SrFeNpO₅ in C2/c, #15
functional: r²SCAN+U
zz component of the Sr electric-field-gradient tensor in its principal axis system: 12.0 ×10²¹ V/m²
η of the EFG at Sr: 0.28
size of the Sr NMR quadrupolar coupling C_Q: 88.7 MHz
highest-frequency Sr NQR line: 14.7 MHz
zz component of the Fe electric-field-gradient tensor in its principal axis system: -12.8 ×10²¹ V/m²
η of the EFG at Fe: 0.66

KTl₂MoCl₆ in R3̄m, #166
functional: r²SCAN+U+rVV10
zz component of the K electric-field-gradient tensor in its principal axis system: -1.78 ×10²¹ V/m²
η of the EFG at K: 0.00
size of the K NMR quadrupolar coupling C_Q: 2.59 MHz
highest-frequency K NQR line: 1.30 MHz

CoRhSi in P4/nmm
functional: r²SCAN
zz component of the Co electric-field-gradient tensor in its principal axis system: -3.19 ×10²¹ V/m²
η of the EFG at Co: 0.26
size of the Co NMR quadrupolar coupling C_Q: 32.4 MHz
highest-frequency Co NQR line: 6.90 MHz
zz component of the Rh electric-field-gradient tensor in its principal axis system: -4.59 ×10²¹ V/m²
η of the EFG at Rh: 0.05

AgMg₂WO₆ in P1, #1
functional: r²SCAN
zz component of the Ag electric-field-gradient tensor in its principal axis system: -11.4 ×10²¹ V/m²
η of the EFG at Ag: 0.42
zz component of the W electric-field-gradient tensor in its principal axis system: -19.0 ×10²¹ V/m²
η of the EFG at W: 0.45

LiVTe₂ in C2/m, #12
functional: r²SCAN
zz component of the Li electric-field-gradient tensor in its principal axis system: -0.03 ×10²¹ V/m²
zz component of the V electric-field-gradient tensor in its principal axis system: -5.22 ×10²¹ V/m²
η of the EFG at V: 0.76
size of the V NMR quadrupolar coupling C_Q: 6.56 MHz
highest-frequency V NQR line: 1.32 MHz
zz component of the Te electric-field-gradient tensor in its principal axis system: 10.2 ×10²¹ V/m²

Ti₂IrPdCu₂Al₂ in P4̄m2, #115
functional: r²SCAN
zz component of the Ti electric-field-gradient tensor in its principal axis system: 1.54 ×10²¹ V/m²
η of the EFG at Ti: 0.95
size of the Ti NMR quadrupolar coupling C_Q: 9.19 MHz
highest-frequency Ti NQR line: 1.78 MHz
zz component of the Pd electric-field-gradient tensor in its principal axis system: -0.74 ×10²¹ V/m²
η of the EFG at Pd: 0.00

Mg₂AgSn in P4/mmm, #123
functional: r²SCAN
zz component of the Mg electric-field-gradient tensor in its principal axis system: 0.30 ×10²¹ V/m²
η of the EFG at Mg: 0.00
size of the Mg NMR quadrupolar coupling C_Q: 1.44 MHz
highest-frequency Mg NQR line: 0.433 MHz
zz component of the Ag electric-field-gradient tensor in its principal axis system: 4.02 ×10²¹ V/m²
η of the EFG at Ag: 0.00

LuAgSn in P6₃mc, #186
functional: r²SCAN
zz component of the Sn electric-field-gradient tensor in its principal axis system: 5.15 ×10²¹ V/m²
η of the EFG at Sn: 0.00

Ta6Mo5Sb in Immm
functional: r²SCAN
zz component of the Sb electric-field-gradient tensor in its principal axis system: 4.42 ×10²¹ V/m²
η of the EFG at Sb: 0.59
size of the Sb NMR quadrupolar coupling C_Q: 58.1 MHz
highest-frequency Sb NQR line: 16.4 MHz

Hg2WBr8 in P-1
functional: r²SCAN+rVV10
zz component of the W electric-field-gradient tensor in its principal axis system: 22.9 ×10²¹ V/m²

Cu₂HfS₃ in C2/m, #12
functional: r²SCAN
zz component of the Hf electric-field-gradient tensor in its principal axis system: -11.3 ×10²¹ V/m²
η of the EFG at Hf: 0.60
size of the Hf NMR quadrupolar coupling C_Q: 918 MHz
highest-frequency Hf NQR line: 189 MHz

Ca3Al2P4 in Pnnm
functional: r²SCAN
zz component of the Al electric-field-gradient tensor in its principal axis system: -0.77 ×10²¹ V/m²
η of the EFG at Al: 0.67
size of the Al NMR quadrupolar coupling C_Q: 2.74 MHz
highest-frequency Al NQR line: 0.765 MHz

Zr4Ru7P6 in Im-3m
functional: r²SCAN
zz component of the Zr electric-field-gradient tensor in its principal axis system: 18.2 ×10²¹ V/m²
η of the EFG at Zr: 0.00
size of the Zr NMR quadrupolar coupling C_Q: 77.6 MHz
highest-frequency Zr NQR line: 23.3 MHz
zz component of the P electric-field-gradient tensor in its principal axis system: 1.05 ×10²¹ V/m²
η of the EFG at P: 0.00

Sr2IrIn8 in P4/mmm
functional: r²SCAN
zz component of the Sr electric-field-gradient tensor in its principal axis system: 0.61 ×10²¹ V/m²
η of the EFG at Sr: 0.00
size of the Sr NMR quadrupolar coupling C_Q: 4.52 MHz
highest-frequency Sr NQR line: 0.754 MHz

La₂Ir₄ZnP₃ in P4̄m2, #115
functional: r²SCAN
zz component of the La electric-field-gradient tensor in its principal axis system: 3.40 ×10²¹ V/m²
η of the EFG at La: 0.07
size of the La NMR quadrupolar coupling C_Q: 16.9 MHz
highest-frequency La NQR line: 3.63 MHz
zz component of the Zn electric-field-gradient tensor in its principal axis system: -0.18 ×10²¹ V/m²
η of the EFG at Zn: 0.00

Y₂MnNi₃As₄ in P4̄m2, #115
functional: r²SCAN
zz component of the Y electric-field-gradient tensor in its principal axis system: 0.35 ×10²¹ V/m²
η of the EFG at Y: 0.82
zz component of the Mn electric-field-gradient tensor in its principal axis system: -0.16 ×10²¹ V/m²
η of the EFG at Mn: 0.00
size of the Mn NMR quadrupolar coupling C_Q: 1.28 MHz
highest-frequency Mn NQR line: 0.384 MHz